Calculated properties

We ran r²SCAN on Be1 Hf1 Lu2 Mg2 O12 Ti2 (No. 142) and found that its cell volume is 1752 Å³, its number of formula units Z is 8 and its volume per atom is 10.95 Å³.
When Au1 Ba2 N1 (No. 160) is calculated with r²SCAN+D4, the conventional cell volume (hexagonal axes) is 333.1 Å³ and the number of atoms in the cell is 12.
When Ag4ScGaB2S8 (C2) is calculated with HSE06, the unit cell volume (32 atoms) is 623.6 Å³.
When Co2 Ga5 La1 (No. 71) is calculated with r²SCAN, the conventional cell volume (Z = 2) is 268.8 Å³ and the volume per atom is 16.80 Å³.
We ran r²SCAN on pyrite-type lead dioxide and found that its unit cell volume (Z = 4) is 154.6 Å³ and its volume per atom is 12.88 Å³.
We ran PET-OMat-S (machine-learned potential) on Mn2AuAl (Pmmm) and found that its cell volume V is 59.37 Å³, its number of atoms in the cell is 4 and its volume per atom is 14.84 Å³.
We ran vdW-DF2 on Ag2AlBO4 (I-4) and found that its unit-cell volume is 190.4 Å³ and its number of atoms in the cell is 16.
When Ag1 Bi1 Br2 Cl4 Fr2 (No. 139) is calculated with r²SCAN, the unit-cell volume (Z = 2) is 672.9 Å³ and the volume per atom is 33.65 Å³.
We ran r²SCAN on CrB-type vanadium monoboride (No. 63) and found that its unit cell volume (Z = 4) is 71.73 Å³.
We ran r²SCAN on Al2 Nb1 Rh1 (No. 123) and found that its volume of the unit cell (Z = 1) is 59.57 Å³.
When Mg1 O10 Te2 V2 (No. 2) is calculated with r²SCAN, the unit cell volume is 181.8 Å³ and the number of formula units Z is 1.
We ran r²SCAN on As1 La2 Ni3 (No. 69) and found that its cell volume (48 atoms) is 960.0 Å³ and its volume per atom is 20.00 Å³.
We ran SCAN+rVV10 on Li1 Nb1 Se3 (No. 161) and found that its conventional cell volume (hexagonal axes, Z = 6) is 661.7 Å³.
We ran PBEsol on Cs1 Li1 Mg1 S2 (No. 119) and found that its volume of the conventional unit cell is 240.0 Å³, its number of formula units Z is 2 and its volume per atom is 24.00 Å³.
We ran r²SCAN on Ba6 Ga2 O10 (No. 87) and found that its conventional cell volume is 643.3 Å³, its number of atoms in the cell is 36 and its volume per atom is 17.87 Å³.
We ran PBE+U on Co2 Cr3 O14 Sr5 (No. 1) and found that its unit cell volume (24 atoms) is 322.1 Å³.
We ran r²SCAN on Co1 Ni1 Pt1 Si3 (No. 160) and found that its unit-cell volume (hexagonal axes) is 242.6 Å³ and its number of atoms in the cell is 18.
We ran SCAN on LiSeAsS (Cm) and found that its unit-cell volume (Z = 2) is 163.9 Å³.
When As2 Ce1 O8 Sr1 (No. 82) is calculated with r²SCAN, the unit cell volume (Z = 2) is 304.1 Å³ and the volume per atom is 12.67 Å³.
We ran r²SCAN+U on gamma-Ti3O5 (C2/c) and found that its cell volume V is 348.8 Å³ and its number of atoms in the cell is 32.
We ran PBEsol on Al3 V2 (No. 83) and found that its conventional cell volume is 141.3 Å³ and its number of formula units Z is 2.
We ran revPBE on Ba2 Bi1 In1 S5 (No. 36) and found that its volume of the unit cell (36 atoms) is 1048 Å³.
We ran LDA on CdO (Fm-3m) and found that its volume of the unit cell (Z = 4) is 99.28 Å³.
We ran PBEsol on Co2 Ni1 Pd1 (No. 129) and found that its volume of the conventional unit cell is 92.21 Å³ and its number of formula units Z is 2.